First-principles data

formula & space group & system & measured & theory & remark & ΔE_f [eV/atom] \\
\hline
HfTiO & P3m1 & - & - & LDA & - & -2.00 \\
Na3Er3ZrS8 & R-3m & - & - & r2SCAN & - & -2.08 \\
In2B3P2Sb3 & Imm2 & - & - & PBEsol & - & 0.26 \\
Ga3O & P6322 & - & - & MACE-MPA-0 (machine-learned potential) & - & -0.35 \\
Sr5C2Te & Cm & - & - & r2SCAN & - & -0.52 \\
La3GaOS5 & Pnma & - & - & r2SCAN & - & -2.36 \\
CrCo5P & P4/mmm & - & - & r2SCAN & - & -0.01 \\
Ti3Ir2Si3 & P-62m & - & - & optB88-vdW & doubtful: it includes the strain energy of another functional's geometry & -0.64 \\
Ba2LuO3Br & P4/nmm & - & - & r2SCAN & - & -3.19 \\
NdNOF4 & P21/m & - & - & r²SCANh & - & -2.73 \\
CdZnS2 & Pna21 & - & - & LDA & doubtful: it includes the strain energy of another functional's geometry & -0.77 \\
K8As2O & P-1 & - & - & r²SCAN+rVV10 & - & -0.60 \\
Ca2S5O & C2 & - & - & HSE06 & - & -1.05 \\
Ti8NiAu3 & P4/mmm & - & - & r2SCAN & - & -0.35 \\
MgIn2SnAs4 & I-42m & - & - & r²SCAN+rVV10 & - & -0.38 \\
LaCuOTe & P4/nmm & - & - & r²SCAN+rVV10 & - & -2.11 \\
ScZr2O3 & P-62m & - & - & r2SCAN & - & -2.91 \\
NiPS & Pmn21 & - & - & r2SCAN & - & -0.42 \\
AuSbSe3 & C2/m & - & - & r²SCAN+rVV10 & - & -0.12 \\
Dy2CuGe2O8 & Cm & - & - & r2SCAN & - & -2.54 \\
Th3PaSe4 & I4/mmm & - & - & r²SCAN+rVV10 & - & -1.63 \\
rutile FeF2 & P42/mnm & - & formation enthalpy = -711.3 kJ/mol (298 K) & PBE0 & - & -2.61 \\
Sr2La6Cu3TiO16 & Cmmm & - & - & r2SCAN & - & -2.97 \\
Sc3Se4 & Cmmm & no spin & - & r²SCAN+rVV10 & - & -1.98 \\